omega-IrCu$_2$Al$_7$
functional: r²SCAN
magnetic moment: 0.00 μB per formula unit

B8 Mn1 W3 [Pm]
functional: PBEsol
remark: another spin order may be lower
magnetic moment: 0.76 μB per formula unit